| Formula | Space group | Method | Remark | Magnetic moment per formula unit [μB] |
|---|---|---|---|---|
| Ca3VCAs2 | P-6m2 | PBEsol | another spin order may be lower | 2.25 |
| Bi2O2S | Pnnm | r2SCAN+rVV10 | - | 0.00 |
| aluminum arsenite | Pnma, #62 | r2SCAN+D4 | - | 0.00 |
| OsSe$_{2}$Br$_{12}$ | C2/m, #12 | r2SCAN+rVV10 | other calculations of this phase find no net moment | 2.00 |
| HgICl | Cm, #8 | rev-vdW-DF2 | - | 0.00 |
| K2MgZnSb2 | P-4m2 | rev-vdW-DF2 | - | 0.00 |
| sodium calcium copper oxide NaCaCuO$_{2}$ | I4mm, #107 | LAK | - | 0.00 |
| Zr7RhCdIn | P4/mmm | PBEsol | - | 0.00 |